[r²SCAN] Sc4Co2In5 (P2/m): N(EF) = 0.42 per eV per atom
[r²SCAN+rVV10 shifted to the HSE06 gap] Rb5GaBr6 (C2/m): refractive index in the long-wavelength limit = 1.71, high-frequency dielectric constant = 2.92, RI at 589 nm = 1.75, long-wavelength birefringence = 0.001, refractive-index anisotropy at 589 nm = 0.002, Abbe number Vd = 25
[r²SCAN] BaPd2S4 (P21/m), +0.8% biaxial strain in the (001) plane: longest Pd bond length in the first coordination shell = 2.347 angstrom, strain along the (001) plane normal = -0.941 %
[r²SCAN+D4] HfSe5 (Cmcm): G = 14 GPa, Young modulus = 37 GPa